First-principles data

1. PtSnTe [Pca2₁]: r²SCAN shifted to the HSE06 gap calculated absorption onset relative to the band gap 0.38 eV, absorption threshold for vertical transitions at α = 10 μm⁻¹ 1.12 eV, α at 589 nm (direct transitions only) 50 per μm, ideal solar cell efficiency for a 0.5 μm thick absorber with direct absorption only 0.7 %
2. RbCoTeO6 [P312]: r²SCAN+U shifted to the HSE06 gap calculated absorption onset relative to the band gap 0.00 eV, absorption threshold for vertical transitions at α = 10 μm⁻¹ 2.65 eV, α at 589 nm (direct transitions only) 0.00 per μm, ideal solar cell efficiency for a 0.5 μm thick absorber with direct absorption only 17.9 %